{"formula": "C19H14O3", "sg": "P-1", "xc": "r2SCAN+rVV10", "distance to the convex hull [meV/atom]": 196, "cohesive energy of the solid [eV atom⁻¹]": 5.36, "density [g/cm^3]": 1.41}
{"formula": "K2ZrTiO5", "sg": "No. 36", "xc": "r2SCAN", "distance to the convex hull [meV/atom]": 60, "cohesive energy of the solid [eV atom⁻¹]": 5.88, "density [g/cm^3]": 3.59}
{"formula": "NaRaTaSe4", "sg": "No. 11", "xc": "r2SCAN+rVV10", "distance to the convex hull [meV/atom]": 11, "cohesive energy of the solid [eV atom⁻¹]": 4.54, "density [g/cm^3]": 5.72, "formation enthalpy with spin-orbit coupling [eV atom⁻¹]": -1.398}
{"formula": "RbLiHgF6", "sg": "P312", "xc": "r2SCAN", "distance to the convex hull [meV/atom]": 35, "cohesive energy of the solid [eV atom⁻¹]": 2.87, "density [g/cm^3]": 4.32, "formation enthalpy with spin-orbit coupling [eV atom⁻¹]": -1.984}
{"formula": "Sb2O3", "sg": "P212121", "lab value": "Sb2O3 (cubic, Fd-3m): formation enthalpy = -708.8 kJ/mol (298 K); Sb2O3 (phase not stated): cohesive energy = 4.14 eV per atom (heats of formation), density = 5.67 g/cm³ (powder, white pigment, printed as relative density)", "xc": "r2SCAN", "distance to the convex hull [meV/atom]": 33, "cohesive energy of the solid [eV atom⁻¹]": 4.09, "density [g/cm^3]": 5.58, "formation enthalpy with spin-orbit coupling [eV atom⁻¹]": -1.358}
{"formula": "KSr2NpCl8", "sg": "Pmmm", "xc": "r2SCAN+rVV10", "distance to the convex hull [meV/atom]": 45, "cohesive energy of the solid [eV atom⁻¹]": 4.35, "density [g/cm^3]": 3.63, "formation enthalpy with spin-orbit coupling [eV atom⁻¹]": -2.633}
{"formula": "CeCr4S8", "sg": "No. 166", "xc": "r2SCAN", "distance to the convex hull [meV/atom]": 43, "cohesive energy of the solid [eV atom⁻¹]": 4.43, "density [g/cm^3]": 3.82}
{"formula": "rubidium cadmium fluoride", "sg": "No. 167", "lab value": "RbCdF3 (perovskite (cubic), Pm-3m): density = 4.971 g/cm³ (298 K, X-ray)", "xc": "r2SCAN", "distance to the convex hull [meV/atom]": 0.0, "cohesive energy of the solid [eV atom⁻¹]": 3.60, "density [g/cm^3]": 4.94}
{"formula": "RbAgLaCl5", "sg": "No. 15", "xc": "r2SCAN+rVV10", "distance to the convex hull [meV/atom]": 104, "cohesive energy of the solid [eV atom⁻¹]": 3.94, "density [g/cm^3]": 3.31}
{"formula": "K3LiMo2O8", "sg": "No. 164", "xc": "r2SCAN", "distance to the convex hull [meV/atom]": 26, "cohesive energy of the solid [eV atom⁻¹]": 4.99, "density [g/cm^3]": 3.31}
{"formula": "Na2BiMoF8", "sg": "P2/m", "xc": "r2SCAN+U", "distance to the convex hull [meV/atom]": 49, "density [g/cm^3]": 5.16, "formation enthalpy with spin-orbit coupling [eV atom⁻¹]": -2.733}
{"formula": "Cs2LiFeH6", "sg": "No. 164", "xc": "r2SCAN", "distance to the convex hull [meV/atom]": 0.0, "cohesive energy of the solid [eV atom⁻¹]": 2.44, "density [g/cm^3]": 3.48}
{"formula": "C20H20Cl4CuN14", "sg": "P-1", "xc": "r2SCAN+rVV10", "distance to the convex hull [meV/atom]": 352, "cohesive energy of the solid [eV atom⁻¹]": 4.68, "density [g/cm^3]": 1.69}
{"formula": "lithium neodymium tetraphosphate", "sg": "No. 15", "lab value": "density = 3.4 g/cm³ (monoclinic)", "xc": "r2SCAN", "remark": "4f levels left out", "distance to the convex hull [meV/atom]": 0.0, "density [g/cm^3]": 3.38}
{"formula": "Lu3U2O10", "sg": "C2/m", "xc": "r2SCAN+U", "distance to the convex hull [meV/atom]": 18, "density [g/cm^3]": 10.55}
{"formula": "RhSbS", "sg": "No. 198", "lab value": "density = 7.79 g/cm³ (pyrite type, 298 K, ordered, X-ray density)", "xc": "r2SCAN", "distance to the convex hull [meV/atom]": 0.0, "cohesive energy of the solid [eV atom⁻¹]": 4.32, "density [g/cm^3]": 7.63, "formation enthalpy with spin-orbit coupling [eV atom⁻¹]": -0.672}
{"formula": "Rb3CuCd2F9", "sg": "No. 12", "xc": "r2SCAN+U", "distance to the convex hull [meV/atom]": 7, "density [g/cm^3]": 4.98}
{"formula": "Rb2NiMnCl6", "sg": "R-3m", "xc": "r2SCAN+U+rVV10", "distance to the convex hull [meV/atom]": 7, "density [g/cm^3]": 3.36}
{"formula": "Al(NO3)(SeO4)·7H2O", "sg": "No. 2", "xc": "r2SCAN+rVV10", "distance to the convex hull [meV/atom]": 0.0, "cohesive energy of the solid [eV atom⁻¹]": 3.85, "density [g/cm^3]": 2.17}
{"formula": "LiZrSbS4", "sg": "No. 74", "xc": "r2SCAN", "distance to the convex hull [meV/atom]": 7, "cohesive energy of the solid [eV atom⁻¹]": 4.32, "density [g/cm^3]": 3.58, "formation enthalpy with spin-orbit coupling [eV atom⁻¹]": -1.223}
{"formula": "Tl3Sr2NpS6", "sg": "No. 12", "xc": "r2SCAN+rVV10", "distance to the convex hull [meV/atom]": 43, "cohesive energy of the solid [eV atom⁻¹]": 4.30, "density [g/cm^3]": 6.10, "formation enthalpy with spin-orbit coupling [eV atom⁻¹]": -1.415}
{"formula": "BaU2N4", "sg": "No. 227", "xc": "r2SCAN", "distance to the convex hull [meV/atom]": 0.0, "cohesive energy of the solid [eV atom⁻¹]": 6.14, "density [g/cm^3]": 8.70, "formation enthalpy with spin-orbit coupling [eV atom⁻¹]": -1.592}
{"formula": "K2NaAsO4", "sg": "No. 11", "xc": "r2SCAN", "distance to the convex hull [meV/atom]": 0.0, "cohesive energy of the solid [eV atom⁻¹]": 4.02, "density [g/cm^3]": 3.05}
{"formula": "C10H14MgN4O8", "sg": "P-1", "xc": "r2SCAN+rVV10", "distance to the convex hull [meV/atom]": 213, "cohesive energy of the solid [eV atom⁻¹]": 4.77, "density [g/cm^3]": 1.71}